Computed values

WC predicts that Sn3GeSe8 (C2, no. 5) has a cell volume of 722.6 Å³ and a number of formula units Z of 2. r²SCAN predicts that K2CaCdBi2 (P-4m2) has a unit cell volume (6 atoms) of 218.9 Å³. MACE-MPA-0 (machine-learned potential) predicts that LaZrCo2Ga2 (P-3m1) has a volume of the unit cell (6 atoms) of 114.1 Å³. DFT-LDA predicts that FeRu3Al8 (Immm) has a cell volume V of 315.2 Å³, a number of atoms in the cell of 24 and a volume per atom of 13.13 Å³. HSE gives ilmenite LiNbO3 a conventional cell volume (hexagonal axes) of 334.5 Å³ and a number of atoms in the cell of 30. SevenNet-l3i5 (machine-learned potential) predicts that Co2PtNi intermetallic (P4/mmm, no. 123) has a conventional cell volume of 48.76 Å³ and a number of atoms in the cell of 4. HSE gives NaBiHf2O6 (sodium bismuth hafnium oxide) (R3, no. 146) a conventional cell volume (hexagonal axes) of 415.2 Å³, a number of atoms in the cell of 30 and a volume per atom of 13.84 Å³. r²SCAN gives YTaO4 (yttrium tantalum oxide) (C2/c, no. 15) a unit cell volume (48 atoms) of 1052 Å³. r2SCAN+U predicts that BaCo(PO4)F (P2_12_12_1, no. 19) has a volume of the conventional unit cell of 423.4 Å³ and a number of formula units Z of 4. r2SCAN+rVV10 gives LaZnNiGe2 (I-4m2) a unit cell volume of 179.6 Å³, a number of atoms in the cell of 10 and a volume per atom of 17.96 Å³. GGA-PBE gives ordered Sn0.25Ge0.75 (Cmcm, no. 63) a unit cell volume (16 atoms) of 430.1 Å³. HSE predicts that PbSb2O6-type SrSb2O6 has a conventional cell volume of 130.7 Å³ and a number of atoms in the cell of 9. HSE gives LiAg4Cu intermetallic (Amm2, no. 38) a unit-cell volume (Z = 2) of 198.4 Å³. GGA-PBEsol predicts that RbIn intermetallic (Fd-3m, no. 227) has a volume of the conventional unit cell of 540.5 Å³, a number of formula units Z of 8 and a volume per atom of 33.78 Å³. GGA-PBEsol predicts that MnFe4Co2Pd (I4/mmm) has a cell volume (Z = 2) of 188.3 Å³. HSE gives HfIrGa5 intermetallic (P4/mmm, no. 123) a volume of the unit cell of 119.0 Å³ and a number of atoms in the cell of 7. r²SCAN gives Pa3In4 intermetallic (P4/mbm, no. 127) a unit-cell volume of 365.0 Å³, a number of formula units Z of 2 and a volume per atom of 26.07 Å³. GGA-PBEsol predicts that CdSnO2 (P4/nmm) has a cell volume V of 154.6 Å³ and a number of formula units Z of 2. r²SCAN gives MgSnO2F2 (Pca2_1, no. 29) a unit cell volume of 277.2 Å³ and a number of formula units Z of 4. HSE predicts that ordered In0.5Ga0.5As (Pmc2_1, no. 26) has a unit cell volume of 204.8 Å³ and a number of atoms in the cell of 8. r2SCAN+D3(BJ)-ATM predicts that C6H5NO3 (P2_1/m, no. 11) has a conventional cell volume of 290.2 Å³, a number of formula units Z of 2 and a volume per atom of 9.673 Å³. HSE gives YCuSe2 (yttrium copper selenide) (R-3m, no. 166) a unit cell volume (hexagonal axes, 12 atoms) of 351.3 Å³. r2SCAN+rVV10 gives TaNb2Te (tantalum niobium telluride) (P4/nmm, no. 129) a unit-cell volume of 165.8 Å³ and a number of formula units Z of 2. SevenNet-0 (machine-learned potential) gives Sn2InNbO6 (tin indium niobium oxide) (Amm2, no. 38) a volume of the unit cell (Z = 2) of 309.2 Å³. PET-OMAD-S (machine-learned potential) gives CuAl intermetallic (P-6m2, no. 187) a cell volume V of 26.43 Å³, a number of formula units Z of 1 and a volume per atom of 13.22 Å³. r2SCAN+rVV10 predicts that InVTe2O8 (P2_1/c, no. 14) has a unit cell volume (48 atoms) of 665.3 Å³ and a volume per atom of 13.86 Å³. DFT-LDA predicts that In2Al2P3As (Pmm2) has a unit cell volume (8 atoms) of 183.3 Å³. rev-vdW-DF2 gives SrCaNd2Ga2O8 (P2_1, no. 4) a cell volume V of 363.7 Å³ and a number of formula units Z of 2. Tersoff (force field) gives orthorhombic tridymite (SiO2) (C222_1, no. 20) a unit-cell volume (Z = 8) of 376.8 Å³ and a volume per atom of 15.70 Å³. r²SCAN gives lithium niobate-type MgGeO3 a volume of the conventional unit cell (hexagonal axes, 30 atoms) of 283.5 Å³. GGA-PBEsol predicts that ZnGa2S2TeSe (P1, no. 1) has a volume of the conventional unit cell of 165.6 Å³, a number of formula units Z of 1 and a volume per atom of 23.65 Å³. r²SCAN gives Ti6In2O (titanium indium oxide) (Fm-3m, no. 225) a unit cell volume of 580.0 Å³ and a number of formula units Z of 4.